{"formula": "Ag2Ir2O7", "sg": "Fd-3m", "case": "neutral O vacancy", "xc": "r2SCAN meta-GGA", "net moment change per monovacancy (ΔM_vac) [Bohr magnetons]": -5.23}
{"formula": "monoclinic BeIr2Tb2", "sg": "C2/c", "case": "v_{Tb} (q = 0) center", "xc": "r2SCAN meta-GGA", "remark": "4f moments left out", "net moment change per monovacancy (ΔM_vac) [Bohr magnetons]": 0.00}
{"formula": "trigonal Ru2Sr4O9", "sg": "P321", "case": "v_{O} (q = 0) center", "xc": "r2SCAN meta-GGA", "net moment change per monovacancy (ΔM_vac) [Bohr magnetons]": 0.00}
{"formula": "monoclinic Ru4CdPb3O14", "sg": "C2", "case": "v_{O} (q = 0) center", "xc": "r2SCAN meta-GGA", "net moment change per monovacancy (ΔM_vac) [Bohr magnetons]": 0.10}
{"formula": "ScRhSi2", "sg": "Pnma", "case": "neutral Rh vacancy", "xc": "r2SCAN meta-GGA", "net moment change per monovacancy (ΔM_vac) [Bohr magnetons]": 0.00}
{"formula": "tetragonal Mo3Gd2O12", "sg": "P-421m", "case": "v_{Mo} (q = 0) center", "xc": "r2SCAN meta-GGA", "net moment change per monovacancy (ΔM_vac) [Bohr magnetons]": 2}